{"formula": "brookite titania", "sg": "Pbca, No. 61", "case": "gallium replacing titanium (Ga_Ti), under the most favorable growth conditions for the defect", "xc": "r2SCAN with HSE06 band edges", "formation energy with Fermi level at valence band top (charge +2) [eV]": 0.30, "formation energy with Fermi level at valence band top (charge -1) [eV]": 2.63}